## cubic HfTaMoIr (F-43m)
r²SCAN results
remark: metallic, and in good metals electrons carry most of the heat
bulk over shear modulus: 2.03
longitudinal sound speed: 4.96 km/s
transverse sound speed: 2.71 km/s
mean sound speed: 3.02 km/s
Debye temperature: 351 K
minimum lattice thermal conductivity: 0.88 W/(m K)

## monoclinic Mo3SSe5 (Cm), +0.75% biaxial strain in the (001) plane
GFN1-xTB (tight binding) results
hole mass (harmonic mean over directions): 1.640 m_e

## orthorhombic AlTaO4 (Cmmm)
r²SCAN results
electron mass (along c): 0.44 m_e
electron mass (along b): 1.8 m_e
electron mass (along a): 3.4 m_e

## cubic Ta6PtAl (Pm-3)
BLYP results
remark: doubtful: it includes the strain energy of another functional's geometry
energy of formation: -0.24 eV/atom

## stannite Cu2ZnGeS4, 3d5/2 core orbital of germanium
HSE results
binding energy from the valence band top: 30.17 eV

## orthorhombic RuRh3Al4 (Pmmm)
r²SCAN results
interband ε2 (0.5 eV): 22
interband ε2 (0.75 eV): 19
interband ε2 (1 eV): 20
interband ε2 (1.25 eV): 18
interband ε2 (1.5 eV): 18
interband ε2 (2 eV): 15

## cubic Mn6ZnGaN2 (Fm-3m)
r²SCAN results
nearest neighbours (Mn–N): 1.97 Å
nearest neighbours (Mn–Ga): 2.78 Å
nearest neighbours (Mn–Zn): 2.78 Å

## trigonal Lu2MoO6 (P321)
HSE results
calculated band gap: 3.61 eV